{"compound": "P42/mnm GeO2(100) on Cmce P(010)", "method": "r²SCAN+rVV10", "ideal work of separation (W_sep) [J m⁻²]": 0.28, "minimum distance across the interface d_min [Å]": 3.11, "interface dipole potential [eV]": 0.63}
{"compound": "Cs2Be2O3 (cesium beryllium oxide)", "space_group": "P21/c", "method": "r²SCAN shifted to the HSE06 gap", "refractive index in the long-wavelength limit": 1.62, "high-frequency relative permittivity": 2.62, "refractive index at a wavelength of 589 nm": 1.64, "long-wavelength Δn": 0.022, "589 nm birefringence": 0.025, "Abbe number (νd)": 46}
{"compound": "UCo3 intermetallic", "space_group": "R-3m", "system": "Nb substitutional on U (20-fold site), 11.1% Nb doping", "method": "PBEsol+SOC", "DOS within ~0.4 eV of EF [states/eV per atom]": 1.634}
{"compound": "ScHfInAl intermetallic", "space_group": "P4mm", "method": "r²SCAN", "magnetic moment at the Sc site [μ_B]": 0.36}
{"compound": "HfNi5P2 (hafnium nickel phosphide)", "space_group": "Immm", "method": "r²SCAN", "reflectance trough wavelength [nm]": 430, "reflectance at the dip minimum [%]": 38}
{"compound": "WTbO4Br", "space_group": "P-1", "method": "r²SCAN", "wavenumber of the most intense infrared band [cm-1]": 750, "infrared intensity IIR of the strongest IR-active phonon [km/mol]": 1231, "total infrared intensity [km/mol]": 5077, "ωLO,max [cm-1]": 997}
{"compound": "TiPt4Al3 intermetallic", "space_group": "Pmma", "method": "r²SCAN", "Pt–Al nearest-neighbor distance [Å]": 2.65, "Ti–Pt nearest-neighbor distance [Å]": 2.70}
{"compound": "Ag6RuF12 (silver ruthenium fluoride)", "space_group": "R-3", "method": "r²SCAN", "per cent change in a-axis length for a unit-cell volume change of 1 per cent": 0.27, "linear strain along c (%) per 1% increase in volume": 0.46}
{"compound": "TiAg2I6O18", "space_group": "R-3", "method": "r²SCAN", "convex hull distance ΔE_hull [meV per atom]": 1, "cohesion energy [eV atom⁻¹]": 3.17, "crystal density [g/cm3]": 5.58, "ΔHf (incl. SOC) [eV atom⁻¹]": -0.596}
{"compound": "ReAg6Al2 intermetallic", "space_group": "I4/mmm", "system": "(107)-oriented surface", "method": "PBEsol", "specific surface energy [J m⁻²]": 1.29}
{"compound": "YHf2N3 (yttrium hafnium nitride)", "space_group": "P-3m1", "method": "r²SCAN", "average atomic basin volume of yttrium from Bader analysis [Å³]": 12.9, "average atomic basin volume of hafnium from Bader analysis [Å³]": 11.2, "average atomic basin volume of nitrogen from Bader analysis [Å³]": 13.1}
{"compound": "Rh5Ga6 intermetallic", "space_group": "Immm", "method": "r²SCAN", "number of electrons in occupied 4d states per Rh atom": 8.4, "EF-referenced center of mass of the occupied Rh 4d partial DOS [eV]": -3.04, "number of electrons in occupied 4s states per Ga atom": 1.0, "EF-referenced center of mass of the occupied Ga 4s partial DOS [eV]": -7.83, "number of electrons in occupied 4p states per Ga atom": 2.0, "EF-referenced center of mass of the occupied Ga 4p partial DOS [eV]": -4.47}
{"compound": "Cr2CoRu intermetallic", "space_group": "Pmmm", "method": "r²SCAN", "enthalpy of formation [eV atom⁻¹]": 0.16}
{"compound": "ScAsSe", "space_group": "Pnma", "method": "r²SCAN shifted to the HSE06 gap", "index of refraction along a at a wavelength of 589 nm": 5.08, "n (E ∥ b, λ = 589 nm)": 4.69, "refractive index nc at 589 nm": 3.99}
{"compound": "Rh4IrZn intermetallic", "space_group": "Pmmm", "method": "r²SCAN", "interband contribution to ε2 at 3 eV": 15, "interband contribution to ε2 at 5 eV": 4.8}
{"compound": "AlBaTe2F", "space_group": "P4/mmm", "system": "same cell size and shape as BaScTe2F", "method": "r²SCAN", "C33 [GPa]": 58.94, "C44 [GPa]": 28.70, "Poisson's ratio (Hill)": 0.207, "polycrystalline longitudinal sound velocity [km/s]": 3.664, "transverse acoustic velocity vT in polycrystalline form [km/s]": 2.228, "ΘD (elastic) [K]": 239.9}